Computed values

| formula | symmetry | functional | result |
|---|---|---|---|
| As$_2$Se$_2$S | R$\bar{3}$m | r2SCAN+rVV10 | mean energy of the filled sulfur 3p states measured from the valence band edge -3.35 eV |
| RbCeCl$_4$ | Pnma | r2SCAN+U | mean energy of the filled chlorine 3p states measured from the valence band edge -2.51 eV |
| AgInTeSe | Cc | r2SCAN+rVV10 | mean energy of the filled tellurium 5s states measured from the valence band edge -11.14 eV; electron occupation of the 5p subshell per tellurium atom 4.5; mean energy of the filled tellurium 5p states measured from the valence band edge -2.51 eV; electron occupation of the 4p subshell per selenium atom 4.7; mean energy of the filled selenium 4p states measured from the valence band edge -3.01 eV |
| Li$_2$SnVBr$_6$ | R3 | r2SCAN+U+rVV10 | mean energy of the filled bromine 4p states measured from the valence band edge -2.83 eV |
| KGaTe$_2$ | C2/c | r2SCAN+rVV10 | mean energy of the filled tellurium 5s states measured from the valence band edge -10.39 eV; electron occupation of the 5p subshell per tellurium atom 4.6; mean energy of the filled tellurium 5p states measured from the valence band edge -1.67 eV |
| BaGa$_2$Br$_6$ | R3 | r2SCAN+rVV10 | mean energy of the filled bromine 4p states measured from the valence band edge -1.96 eV |
| KCaSbS$_4$ | P2$_1$/m | r2SCAN+rVV10 | mean energy of the filled sulfur 3p states measured from the valence band edge -1.70 eV |
| K3SbS3 | P213 | r2SCAN+rVV10 | mean energy of the filled sulfur 3p states measured from the valence band edge -1.28 eV |